DFT results

With LDA, we obtain for AuVTe2 (space group P-3m1) (remark: not the ground state) a net magnetic moment of 0.00 μB/formula unit.

Calculations on ErAuAg4 (space group F-43m, #216) with PBEsol+SOC (remark: not the ground state) yield a net magnetic moment of 2.30 μB/formula unit.

With GGA-PBEsol, we obtain for CuNbVO6 (space group P1, #1) (remark: another spin order may be lower) a net magnetic moment of 1.00 μB/formula unit.

With r²SCAN, we obtain for In3Al2N5 (space group Cmc21, #36) a net magnetic moment of 0.00 μB/formula unit.